- SnLiCsBr₄Cl₂ (space group C2): r2SCAN meta-GGA unit-cell volume 647.3 Å³, number of atoms in the cell 18
- SnAlAgS₄ (space group I4̄): BEEF-vdW unit-cell volume (Z = 2) 353.7 Å³, volume per atom 25.26 Å³
- Al₃Ga₄NSb₆ (space group R3m): MACE-MPA-0 (machine-learned potential) cell volume (hexagonal axes) 1138 Å³, number of formula units Z 3, volume per atom 27.11 Å³
- palladium(IV) oxide (PdO₂) (space group Pnnm): r²SCAN+rVV10 unit cell volume 62.10 Å³, number of atoms in the cell 6
- HgZnO2 (space group I-42d): r2SCAN meta-GGA unit cell volume 229.8 Å³, number of formula units Z 4
- AlCu₃ (space group Pmmn): EAM (force field) unit cell volume (Z = 2) 99.43 Å³, volume per atom 12.43 Å³
- Sc4CAs2 (space group I4/mmm): r2SCAN meta-GGA unit-cell volume 261.3 Å³, number of formula units Z 2, volume per atom 18.66 Å³
- Ni₅MgP₂ (space group Immm): PET-OMat-S (machine-learned potential) unit cell volume (Z = 2) 198.2 Å³
- SnFeMo (space group F4̄3m): r2SCAN meta-GGA volume of the unit cell (12 atoms) 199.6 Å³, volume per atom 16.63 Å³
- In₂Au (space group I4/mcm): HSE03 unit cell volume 268.5 Å³, number of formula units Z 4
- RuY (space group Pm3̄m): PET-OMAD-S (machine-learned potential) unit cell volume 37.73 Å³, number of formula units Z 1
- Al₂Ga₃As₄Sb (space group R3m): HSE06 hybrid DFT cell volume (hexagonal axes) 722.6 Å³, number of formula units Z 3, volume per atom 24.09 Å³
- cubic monostrontium ruthenate: TPSS unit cell volume 62.30 Å³, number of atoms in the cell 5
- Zn₂SrN₂ (space group P3̄m1): HSE06 hybrid DFT volume of the conventional unit cell 67.20 Å³, number of atoms in the cell 5, volume per atom 13.44 Å³
- niobium digermanide (NbGe₂) (space group I4/mmm): PET-MAD-S 1.6 (machine-learned potential) cell volume 97.27 Å³, number of formula units Z 2
- AgLiBeGeS₄ (space group I4̄): PET-MAD-S 1.6 (machine-learned potential) cell volume V 304.5 Å³, number of formula units Z 2